Computed values

orthorhombic AgO<sub>8</sub>P<sub>2</sub>Pd<sub>2</sub> [Fddd, no. 70] (at 600 K) was studied in r2SCAN meta-GGA, where its grain-interior phonon thermal conductivity parallel to a at 100 nm grain size equals 2.9 W/mK, its lattice thermal conductivity along the b axis within a single 100 nm grain equals 1.5 W/mK and its single-grain lattice thermal conductivity κ<sub>l</sub> (c axis, 100 nm grain) equals 2.0 W/mK.
Within r2SCAN with HSE06 band edges, a C atom occupying an O lattice site in monoclinic MgN<sub>5</sub>O<sub>2</sub>P<sub>3</sub>Sr [P2<sub>1</sub>/c, no. 14] (site 4e at 0.21 0.09 0.13, in the growth that favours it most) is found to have an energy of formation for net charge +2 with the electron chemical potential at the VBM of 1.59 eV, an energy of formation for net charge +1 with the electron chemical potential at the VBM of 2.73 eV, an energy of formation for net charge -1 with the electron chemical potential at the VBM of 6.44 eV and an energy of formation for net charge -2 with the electron chemical potential at the VBM of 9.92 eV.
tetragonal Ag<sub>2</sub>Al<sub>3</sub>Zn [P4/mmm, no. 123] was studied in r2SCAN meta-GGA, where its real relative permittivity (n² − k²) at 633 nm equals -24 and its ε<sub>2</sub> at 633 nm equals 18.
orthorhombic MgNi<sub>5</sub>Sc<sub>6</sub> [Cmmm, no. 65] was studied in r2SCAN meta-GGA, where its V/N equals 16.5 Å³/atom.
Within r2SCAN meta-GGA, orthorhombic ordered Mg<sub>1.5</sub>Zn<sub>1.5</sub>Al<sub>4</sub> [Immm, no. 71] is found to have a G-modulus of 22.9 GPa, an E of 61.8 GPa, a Poisson's ratio of 0.35, a ρ of 3.26 g cm⁻³, a bulk modulus of 66.3 GPa and an elastic anisotropy (universal index) of 0.70.
SrY2ZnO5 [P21/m] was studied in r2SCAN+rVV10, where its net magnetization equals 0.00 Bohr magnetons per atom.
Within r2SCAN meta-GGA, orthorhombic AlRuTh [Pnma, no. 62] is found to have an average interband ε₂ between 800 and 2500 nm of 39.
Within MACE-MPA-0+D3(BJ) (machine-learned potential), orthorhombic As<sub>2</sub>K<sub>2</sub>Pt [Cmcm, no. 63] (remark: doubtful: it relaxed to a cell whose proportions differ from the given one's by over 8%; without LO-TO splitting) is found to have a highest optical phonon frequency at Γ of 255 cm⁻¹.
Ti6N6TeS2 [P-31m] was studied in HSE06 hybrid DFT, where its formation energy from the elements equals -1.37 eV atom⁻¹.
the hexagonal AlCoH<sub>2</sub>Th(10-13) surface [P6<sub>3</sub>/mmc, no. 194] was studied in r2SCAN meta-GGA, where its surface energy σ equals 1.41 J/m².
orthorhombic Ba<sub>2</sub>HgS<sub>3</sub> [Pnma, no. 62] was studied in r2SCAN+rVV10, where its formation energy from the elements equals -1.76 eV atom⁻¹.
The W vacancy in delta-O<sub>3</sub>W (site 2i at 0.25 0.53 0.72) was studied in HSE06 hybrid DFT (remark: further charges may be stable), where its (4+/3+) defect level above the top of the valence band equals 0.08 eV, its (4+/3+) defect level below the bottom of the conduction band equals 2.89 eV, its (3+/2+) defect level above the top of the valence band equals 0.69 eV, its (3+/2+) defect level below the bottom of the conduction band equals 2.28 eV, its (2+/2-) defect level above the top of the valence band equals 1.70 eV and its (2+/2-) defect level below the bottom of the conduction band equals 1.27 eV.
When CdS (F-43m) is measured, the band gap is 2.4 eV (zincblende, 300 K, direct). Within HSE06 hybrid DFT, zinc-blende CdS is found to have a theoretical minimum direct energy gap of 2.10 eV.
Within r2SCAN meta-GGA, rhombohedral Ag<sub>4</sub>MgSb<sub>2</sub> [R-3m, no. 166] is found to have a per-atom electron population of the occupied Ag(4d) states of 9.9, a band center ε_4d − E<sub>F</sub> of occupied Ag states of -4.99 eV, a per-atom electron population of the occupied Sb(5s) states of 1.8, a band center ε_5s − E<sub>F</sub> of occupied Sb states of -9.47 eV, a per-atom electron population of the occupied Sb(5p) states of 4.2 and a band center ε_5p − E<sub>F</sub> of occupied Sb states of -2.98 eV.
CuY₃N [Pm3̄m, #221] was studied in HSEsol, where its theoretical energy gap equals 0.00 eV.
Within SevenNet-l3i5+D3(BJ) (machine-learned potential), a sheet of Sn3S5Se [P31m] (1 layer) is found to have an energy of cleavage of 0.34 J/m².
the rhombohedral In<sub>2</sub>SSc<sub>2</sub>(11-20) surface [R-3m, no. 166] (5.2 Å film) was studied in PET-MAD-S 1.6 (machine-learned potential), where its surface energy σ equals 0.92 J/m².
Within MACE-MPA-0 (machine-learned potential), CoPtRu₆Si₈ [Pm, #6] is found to have a V/N of 13.7 Å³/atom.
Within r2SCAN meta-GGA, tetragonal Cu<sub>2</sub>S<sub>4</sub>TiZn [I-42m, no. 121] is found to have an energy above the hull (EAH) of 37 meV/atom, an atomisation energy per atom of 4.12 eV atom⁻¹ and a ρ of 4.06 g cm⁻³.
Within r2SCAN meta-GGA, trigonal La<sub>2</sub>Pd<sub>3</sub>RhSn<sub>2</sub> [P3m1, no. 156] is found to have an average La Bader charge of 1.56 e, an average Rh Bader charge of -0.95 e, an average Pd Bader charge of -0.81 e and an average Sn Bader charge of 0.12 e.
Within r2SCAN+rVV10 with HSE06 band edges, P4/mmm CoPt(001) on R-3m YOF(0001) (remark: this method failed a lab check: a barrier's change between two metals on one substrate) is found to have a barrier height Φ<sub>Bn</sub> of 2.65 eV and a barrier height Φ<sub>Bp</sub> of 4.01 eV.
Within HSE06 + SOC, mobile electrons in monoclinic As<sub>2</sub>Be [C2/c, no. 15] is found to have a max. power factor/τ (T = 300 K) of 14 ×10¹⁰ W/(m K² s), a max. power factor/τ (T = 600 K) of 41 ×10¹⁰ W/(m K² s) and a max. power factor/τ (T = 900 K) of 68 ×10¹⁰ W/(m K² s).
Within r2SCAN meta-GGA, La2Co2In [Cmmm] is found to have a mean Bader atomic volume of lanthanum of 23.8 Å^3, a mean Bader atomic volume of cobalt of 19.4 Å^3 and a mean Bader atomic volume of indium of 33.7 Å^3.
Within r2SCAN+rVV10, HgIn4I2Br2 [C2/m] is found to have an average Hg Bader charge of -0.13 e, an average In Bader charge of 0.65 e, an average I Bader charge of -0.57 e and an average Br Bader charge of -0.67 e.
Within r2SCAN+rVV10 with HSE06 band edges, a Cl atom occupying a Se lattice site in monoclinic AsBaSe<sub>3</sub> [P2<sub>1</sub>/c, no. 14] (site 4e at 0.13 0.19 0.95) is found to have a number of unpaired electrons (q = +1) of 0.00, a number of unpaired electrons (q = 0) of 1 and a number of unpaired electrons (q = -1) of 0.00.
Ba2GdBiO6 [C2/m] was studied in r2SCAN meta-GGA, where its Gd-site μ<sub>spin</sub> magnitude (incl. SOC) equals 6.80 μ_B.
tetragonal ordered Ge<sub>0.5</sub>Si<sub>0.5</sub>S<sub>2</sub> [I-4, no. 82] was studied in r2SCAN meta-GGA, where its conduction-band Fröhlich electron–phonon coupling constant equals 1.17, its electron polaron binding energy equals 51 meV, its conduction-band polaron mass equals 1.2 m_0, its Fröhlich polaron coupling constant for holes equals 1.33, its binding energy E<sub>pol</sub> of a hole polaron equals 58 meV and its h⁺ polaron eff. mass equals 1.7 m_0.
monoclinic GeIn<sub>2</sub>MgO<sub>8</sub>Sb<sub>2</sub> [Cm, no. 8] (on the lattice of MgGeAl2In2O8) was studied in GAM, where its theoretical energy gap equals 1.43 eV.
KMnAcCl6 [P-31c] was studied in r2SCAN+U+rVV10, where its Mn-site μ<sub>spin</sub> magnitude (incl. SOC) equals 4.51 μ_B.
SrCd2As2 [P-3m1] was studied in r2SCAN+rVV10, where its d<sub>NN</sub>(Cd–As) equals 2.72 Å and its d<sub>NN</sub>(Sr–As) equals 3.17 Å.
Within r2SCAN meta-GGA, tetragonal GaSb<sub>2</sub>Sc<sub>5</sub> [I4/mcm, no. 140] is found to have a magnetic transition temperature (MFA) of 693 K, a Weiss temperature of 672 K and a width of the magnon spectrum of 959 meV.
Neutral antisite Ni on the Cu sublattice in tetragonal Cu<sub>2</sub>NiPt [I4/mmm, no. 139] (32-atom cell) was studied in DFT (PBEsol) (remark: doubtful: the cells may be in different spin or electronic states, so their differences needn't come from the stated change), where its density of electronic states g(E) within roughly 0.4 eV on either side of the Fermi level equals 1.324 states/eV per atom.